DFT results

* ZrAsSe (space group Immm): DFT (r2SCAN) permittivity at 633 nm (ε1) 7.6, permittivity at 633 nm (ε2) 15
* NaCdSbS3 (space group C2/c): r2SCAN shifted to the HSE06 gap calculated onset above band gap 0.30 eV, onset of direct absorption at 10 per μm 3.02 eV, direct absorption at 589 nm 0.00 per μm, efficiency of an ideal solar cell 0.5 μm thick by direct absorption 8.1 %